compound & symmetry & theory & result \\
\hline
monoclinic Cu₂MoO₃ & No. 6 & DFT-r2SCAN & volume of the unit cell (Z = 13) 1026 Å³ \\
monoclinic Al₅CaP₃ & No. 11 & DFT-r2SCAN & cell volume 1472 Å³; number of atoms in the cell 72 \\
monoclinic Ge₃Pb & No. 12 & DFT-PBEsol & unit cell volume 431.6 Å³; number of formula units Z 4 \\
tetragonal AgCaSr & No. 107 & DFT-r2SCAN & unit-cell volume (6 atoms) 204.5 Å³ \\
tetragonal KLiTe & No. 129 & SCAN & cell volume (Z = 2) 179.5 Å³ \\
monoclinic Ba₂CuGePd₆ & No. 12 & DFT-r2SCAN & volume of the unit cell 427.0 Å³; number of atoms in the cell 20 \\
D022 TaAl3 & I4/mmm & EAM (force field) & unit cell volume 134.7 Å³; number of atoms in the cell 8 \\
monoclinic MoSi₄Zr & No. 3 & DFT-PBEsol & unit cell volume 263.7 Å³; number of formula units Z 3 \\
cubic AlMgPd₂ & No. 225 & DFT (LDA) & volume of the conventional unit cell 227.7 Å³; number of atoms in the cell 16 \\
Cs2Y2S3Te & P3m1 & DFT-PBEsol & volume of the unit cell 240.3 Å³; number of formula units Z 1; volume per atom 30.03 Å³ \\
orthorhombic FeGeMn & No. 59 & DFT-PBEsol & unit-cell volume (6 atoms) 75.66 Å³; volume per atom 12.61 Å³ \\
monoclinic SSeSn₂Te₂ & No. 6 & BEEF-vdW & volume of the conventional unit cell 187.5 Å³; number of formula units Z 1; volume per atom 31.25 Å³ \\
cubic O₄Sc₂Zn & No. 227 & DFT-PBEsol & unit cell volume 657.0 Å³; number of formula units Z 8 \\
monoclinic BrH₄IK₆ & No. 12 & DFT-PBEsol & unit cell volume (24 atoms) 667.2 Å³ \\
rhombohedral Al₅B₂P₇ & No. 160 & CHGNet 0.3.0 (machine-learned potential) & volume of the conventional unit cell (hexagonal axes) 750.8 Å³; number of formula units Z 3 \\
monoclinic Ca₂HfSb₄Zr & No. 10 & PET-MAD-S 1.6 (machine-learned potential) & unit-cell volume 223.5 Å³; number of formula units Z 1 \\